DFT results

- LaY3Al4O12 [Im-3m]: GGA-PBE unit-cell volume (Z = 2) 417.8 Å³
- SrCu2O2 [I41/amd, No. 141]: GGA-PBEsol unit-cell volume 285.8 Å³, number of atoms in the cell 20, volume per atom 14.29 Å³